Simulation summary

Within r²SCAN+rVV10, the interface between Cr (110) and Ti-terminated Ti2AlN (0001) (211 MAX type) is found to have an interface separation energy of 4.69 J/m², a min(W_sep, 2γ_metal) of 4.69 J/m², a contact angle θ of 60.2 degrees and an interface spacing of 2.37 Å.
the interface between Rh (001) and WO3 (010) (monoclinic tungsten trioxide type) was studied in r²SCAN+rVV10 (remark: this method failed a lab check: a work of adhesion's change between two substrates), where its interface separation energy equals 0.97 J/m², its min(W_sep, 2γ_metal) equals 0.97 J/m² and its contact angle θ equals 133 degrees.
Within r²SCAN+rVV10, P-62m Pd2Ge(11-21) on P-62m Pt2Ge(11-21) is found to have a work of separation per unit area of 3.04 J/m², a minimum distance across the interface d_min of 2.40 Å and a contact potential across the interface of -0.309 eV.
cubic LiCl (100) covered by body-centered cubic Li (100) was studied in r²SCAN+rVV10 (remark: this method failed a lab check: work of separation), where its work of separation per unit area equals 0.187 J/m².